DFT results

CaSr4Se3S2 in Cm was studied in r2SCAN, where its mean distance from the Sr site to its 6 nearest neighbours equals 3.075 Å.